Simulation summary

According to r²SCAN, KBaNbMoO<sub>6</sub> in #70 has a cell volume (Z = 16) of 2088 Å³.
At the PET-MAD-S 1.6 (machine-learned potential) level, RuCuZn in #129 shows a cell volume of 77.04 Å³ and a number of atoms in the cell of 6.